crystal; symmetry; method; magnetic moment per atom [μ_B/atom]
MgZnF4; P2_1/c; r2SCAN; 0.00
TiGa2; P6/mmm; LDA; 0.00